First-principles data

LDA predicts that GeSi3 (Pmn21) has a unit cell volume of 160.4 Å³, a number of atoms in the cell of 8 and a volume per atom of 20.05 Å³.
PET-OMat-S (machine-learned potential) gives HfY2N (Immm) a unit cell volume of 174.9 Å³ and a number of atoms in the cell of 8.
r²SCAN predicts that Zr2HfN3 (P-3m1) has a unit cell volume of 71.46 Å³, a number of atoms in the cell of 6 and a volume per atom of 11.91 Å³.
MACE-MPA-0 (machine-learned potential) predicts that ZrWS4 (I-4) has a unit cell volume (Z = 2) of 319.7 Å³ and a volume per atom of 26.64 Å³.
SCAN predicts that ε-NbN (P63/mmc) has a unit cell volume (Z = 4) of 86.07 Å³ and a volume per atom of 10.76 Å³.
LDA gives TbInO3 (P63cm) a unit cell volume (30 atoms) of 408.3 Å³.
PBEsol predicts that GaAu2Zn (P63/mmc) has a unit cell volume of 138.2 Å³ and a number of atoms in the cell of 8.
PBE gives TaNbC2 (R-3m) a unit cell volume (hexagonal axes) of 269.9 Å³, a number of formula units Z of 6 and a volume per atom of 11.25 Å³.
r²SCAN predicts that Nb2Ta5 (P6/mmm) has a unit cell volume (Z = 1) of 131.6 Å³.
PBE gives SnZnPAs (Pmm2) a unit cell volume of 98.54 Å³ and a number of atoms in the cell of 4.
MACE-MPA-0 (machine-learned potential) predicts that Fe5B2Ge (I4/mcm) has a unit cell volume of 322.5 Å³, a number of formula units Z of 4 and a volume per atom of 10.08 Å³.
PBE predicts that ZnGa2Se2Te2 (C2) has a unit cell volume (14 atoms) of 405.1 Å³.
r²SCAN predicts that Al2CTe (I-42d) has a unit cell volume (Z = 4) of 298.7 Å³ and a volume per atom of 18.67 Å³.
r²SCAN predicts that Al8ZnHf2Mg (Imm2) has a unit cell volume (24 atoms) of 402.7 Å³.
PBEsol gives Pd2NaH (Fd-3m) a unit cell volume (Z = 8) of 497.0 Å³ and a volume per atom of 15.53 Å³.
r²SCAN gives Ta3Nb2Ru (Imma) a unit cell volume of 410.6 Å³ and a number of formula units Z of 4.
PET-OMAD-S (machine-learned potential) gives Cr3C2 (P4/mbm) a unit cell volume of 82.52 Å³ and a number of formula units Z of 2.
r²SCAN+D4 gives ZnCd2S2Te (Imm2) a unit cell volume (12 atoms) of 312.1 Å³.
PBEsol predicts that Ga4AlAu3Sr2 (P-4m2) has a unit cell volume of 207.2 Å³ and a number of formula units Z of 1.
r²SCAN gives Dy2O3 (P3m1) a unit cell volume (Z = 10) of 674.0 Å³.
r²SCAN gives WN (Pnma) a unit cell volume (8 atoms) of 81.28 Å³.
PBEsol predicts that NiGaSi2O6 (R3) has a unit cell volume (hexagonal axes) of 256.8 Å³ and a number of formula units Z of 3.
optB86b-vdW+U gives GdIrSi3 (I4mm) a unit cell volume (Z = 2) of 173.2 Å³.
PET-OMAD-S (machine-learned potential) predicts that Cu3Au-type Ir3Ta has a unit cell volume (Z = 1) of 58.51 Å³.
r²SCAN+SOC predicts that CuIn2Pd5 (I4/mmm) has a unit cell volume of 250.2 Å³ and a number of formula units Z of 2.
MACE-MPA-0 (machine-learned potential) predicts that LuAuOSe (Cmme) has a unit cell volume of 294.7 Å³ and a number of formula units Z of 4.
r²SCAN gives Y3AsS2 (Immm) a unit cell volume of 268.0 Å³ and a number of formula units Z of 2.
r²SCAN+rVV10 predicts that TeSe2 (Cmmm) has a unit cell volume of 185.0 Å³ and a number of formula units Z of 2.
PBEsol gives SnGe (P-3m1) a unit cell volume of 114.5 Å³, a number of formula units Z of 2 and a volume per atom of 28.62 Å³.
MACE-MPA-0 (machine-learned potential) gives 4H-Si a unit cell volume of 164.0 Å³ and a number of atoms in the cell of 8.
SevenNet-l3i5 (machine-learned potential) predicts that WMgPb2O6 (P21/c) has a unit cell volume (20 atoms) of 264.5 Å³ and a volume per atom of 13.23 Å³.
r²SCAN gives MAX-phase GaNb2C a unit cell volume (8 atoms) of 115.7 Å³.